Computed values

We ran r2SCAN shifted to the HSE06 gap on PaCu4Ag (space group #216) and found that its refractive index in the long-wavelength limit is 5.91, its ε_inf is 34.9, its n at 589 nm is 4.76, its photon energy hν at the 1 per micron onset of direct absorption is 0.80 eV, its theoretical offset of the absorption onset above the band gap is 0.20 eV and its photon energy hν at the 10 per micron onset of direct absorption is 0.98 eV.